formula & space group & theory & remark & magnetic moment per formula unit [μB] \\
\hline
Cu$_3$MgNi$_4$O$_{12}$ & Im$\bar{3}$ & r²SCAN+U & - & 3.0 \\
CaZr$_2$C$_2$O & P4/nmm & r²SCAN & - & 0.00 \\
UPtGe & Imm2 & HSE & other calculations of this phase find no net moment & 2.21 \\
Hf$_2$ZnGeSb$_2$ & P$\bar{4}$m2 & r²SCAN & - & 0.00 \\
La2CoPdO6 & R-3 & r²SCAN+U & - & 0.00 \\
RuCrLa$_2$O$_6$ & #14 & r²SCAN & - & 0.00 \\
Fe$_2$Sn & P$\bar{3}$m1 & LDA & another spin order may be lower & 4.04 \\
Pt4Se3Cl2 & C2/c & r²SCAN+rVV10 & - & 0.00 \\